Within HSE12, GaScZr (I4mm, #107) is found to have a N(E) within ~0.2 eV of EF of 0.468 states/eV per atom and a mean carrier speed at the Fermi energy of 4.717 10⁵ m/s.
Within r2SCAN+SOC, a nanosheet of BiGaGeTe₄ (C2/m, #12) (thickness 1 layer) is found to have a N(E) within ~0.2 eV of EF of 0.319 states/eV per atom.
Within LDA, BMo₂Sn (P6₃/mmc, #194) is found to have a N(E) within ~0.2 eV of EF of 0.688 states/eV per atom.
Within HSE, GeNbRu₄Zn₂ (P4/mmm, #123) is found to have a N(E) within ~0.2 eV of EF of 0.466 states/eV per atom.